Calculated properties

gamma-MoC [P-6m2] was studied in r²SCAN, where its cell volume V equals 20.75 Å³ and its number of formula units Z equals 1.

Hf2Rh [I4/mcm] was studied in PET-OMAD-S (machine-learned potential), where its cell volume (Z = 4) equals 225.6 Å³.

Fe5 Mn1 [C2/m] was studied in SevenNet-0 (machine-learned potential), where its volume of the unit cell equals 135.7 Å³ and its number of formula units Z equals 2.

Within GGA-PBEsol, Ba2 Li1 O6 Ru1 [Fm-3m] (remark: doubtful) is found to have a volume of the unit cell of 508.5 Å³ and a number of atoms in the cell of 40.